Crystal & Space group & Method & Net magnetic moment [μB/formula unit] \\
\hline
TiNiZn2 & F-43m & r2SCAN & 0.00 \\
LaInBiSb & C2/m & r2SCAN+rVV10 & 0.00 \\
Zr3WN6 & Cmc21 & r2SCAN & 0.00 \\
EuRuB & P4/nmm & r2SCAN+rVV10 & 7.75 \\
Nb2O5 & I-4 & HSE06 & 0.00 \\
NaOH & Fddd & PBE & 0.00 \\
LiLaMg2 & Fm-3m & r2SCAN & 0.00 \\
BaRh3Be2 & P6/mmm & PBE & 0.00 \\
CuO & P-1 & r2SCAN+U+rVV10 & 0.00 \\
VSn2 & P6422 & vdW-DF-cx & 0.46 \\
Ni2GaSi3 & R-3m & r2SCAN & 0.00 \\
Rb2Pd2TlBi & Pm & PBEsol & 0.00 \\